Computed values

crystal & space group & functional & remark & result & experimental value \\
\hline
tetragonal lead(II) titanate & - & DFT (r2SCAN) & signs depend on the cell's orientation & piezoelectric matrix element e15 (stress-charge form) 3.12 C/m2; piezoelectric matrix element e31 (stress-charge form) 1.54 C/m2; piezoelectric matrix element e33 (stress-charge form) 2.61 C/m2 & piezoelectric coefficient e15 = 4.4 C/m² (tetragonal), piezoelectric coefficient e31 = -0.98 C/m² (tetragonal, single crystal, Brillouin scattering), piezoelectric coefficient e33 = 3.35 C/m² (tetragonal, single crystal, Brillouin scattering) \\
titanium iron arsenide Ti2Fe3As2 & R3m & DFT (r2SCAN) & signs depend on the cell's orientation & piezoelectric matrix element e15 (stress-charge form) 0.41 C/m2; piezoelectric matrix element e22 (stress-charge form) 0.42 C/m2; piezoelectric matrix element e31 (stress-charge form) -0.06 C/m2; piezoelectric matrix element e33 (stress-charge form) -0.04 C/m2 & - \\